DFT results

DFT (r2SCAN) gives SrGaAsO [P6_3mc, #186] a net moment of 0.00 μB per formula unit.
r²SCAN+rVV10 gives AsSe2 [P-1, #2] a net moment of 0.00 μB per formula unit.
DFT-PBEsol gives Fe3Co3Pt4 [P3m1, #156] (remark: another spin order may be lower) a net moment of 14.08 μB per formula unit.
DFT (r2SCAN) gives Rb2KInSb2 [Ibam, #72] a net moment of 0.00 μB per formula unit.
r²SCAN+rVV10 gives (SOCl2)2(Cl2) [P-1, #2] a net moment of 0.00 μB per formula unit.
r²SCAN+U gives Cs2FeSiO4 [Pc] a net moment of 0.00 μB per formula unit.
DFT (r2SCAN) predicts that patrónite (VS4) has a net moment of 0.00 μB per formula unit.
r²SCANh predicts that HgPt3O6 [Cmmm, #65] has a net moment of 0.00 μB per formula unit.